Computed values

Calculations on the ZrO2-terminated BaZrO₃(001)/Ir(111) interface with r²SCAN+rVV10 with HSE06 band edges yield an n-SBH of 2.29 eV. With r²SCAN+rVV10 with HSE06 band edges, we obtain for the AlF₃(011̄2)/Ag(001) interface an n-SBH of 1.97 eV.